formula, space group, functional, compression modulus [GPa]
orthorhombic ordered TaAl1.5In0.5, Fmmm, PET-MAD-S 1.6 (machine-learned potential), 89
tetragonal FInNb4O5, P4/mmm, DFT-r2SCAN, 161
NaMgAsO4, I-4, SevenNet-0 (machine-learned potential), 42
monoclinic ordered Sn0.5Ge0.5O2, P2/c, r²SCAN+rVV10, 233
triclinic CuF6Pt, P-1, DFT-r2SCAN, 46
orthorhombic CrIrO4, Cmmm, DFT-r2SCAN, 257
monoclinic As4Ni2Pd2Ti3, Pm, DFT-r2SCAN, 145
Ba2Fe3F10, P21/c, r²SCAN+U, 67